First-principles data

Ca4SiN4 in P21/c by r2SCAN -> average vibrational frequency of the calcium atoms 223 1/cm, average vibrational frequency of the silicon atoms 482 1/cm, average vibrational frequency of the nitrogen atoms 464 1/cm